Calculated properties

tetragonal Fe5Ni2Pt in I4/mmm, no. 139 by DFT-r2SCAN => average interband contribution to Im(ε) in the 800–2500 nm range 28
rhombohedral LaFeO3 by DFT-PBEsol => net magnetization 0.59 μB/atom; vs observed: LaFeO3 (orthorhombic perovskite, Pnma): saturation moment per atom 0.0088 μB (single crystal, in a saturating field, weak ferromagnetic moment of canted antiferromagnet, bulk)
hexagonal LaHTe in P-6m2, no. 187 by DFT-r2SCAN => band gap pressure coefficient 4.7 meV/GPa, calculated ∂Eg/∂(ln V) -0.30 eV, calculated slope of the minimum direct gap vs. ln(V/V0) -0.40 eV, bulk modulus under hydrostatic loading 63.5 GPa
hexagonal La4NS3Cl3 in P63mc, no. 186 by DFT-r2SCAN => largest component of the Pockels tensor 4.26 pm/V, largest EO figure of merit n³r 53.5 pm/V, maximum electro-optic figure of merit n³r/ε (ε along the field) 2.85 pm/V
Ba2CrO5 in C2/m by DFT-r2SCAN => maximum polar-mode LO frequency ωLO 976 cm-1
trigonal SrIrTeO6 in P312, no. 149 by r2SCAN and HSE06 => electronic contribution to the dielectric constant 4.01, ε0 − ε∞ 5.43, refractive index 2.00, birefringence 0.411, below-gap reflectance 0.111, electronic dipole polarizability 15.3 Å³ per formula unit
film of orthorhombic NiB(010) on tetragonal NbP(001) by r2SCAN+rVV10 => shortest distance across the interface 2.41 angstrom
dhcp Al by DFT-r2SCAN => CIELAB lightness 97, CIELAB red-green coordinate a* 0.00, colour coordinate b* 0.00, chroma (C*ab) 0.00